First-principles data

Calculations on hole transport in NaAl(CO₃)(OH)₂ (Imma, orthorhombic) with HSE06 + spin-orbit coupling (remark: The holes are so heavy that they may hop rather than move in bands, which the calculation assumes) yield a maximum S²σ/τ at 300 K of 10 ×10¹⁰ W/(m K² s), a maximum S²σ/τ at 600 K of 12 ×10¹⁰ W/(m K² s) and a maximum S²σ/τ at 900 K of 10 ×10¹⁰ W/(m K² s). Calculations on the orthorhombic BaTiO₃ (100)/tetragonal AlInAs₂ (100) [zincblende (110)] interface with r2SCAN+rVV10 yield a work of separation W_sep of 0.87 J m-2, a minimum interfacial distance of 1.84 Å and an interface dipole barrier of -0.81 eV.